Simulation summary

With hybrid DFT (HSE06), we obtain for AlAsTe in Pca21 a computed E_g (direct) of 1.73 eV, a computed band gap including spin-orbit coupling of 0.83 eV and a computed minimum vertical band gap in the presence of SOC of 1.71 eV.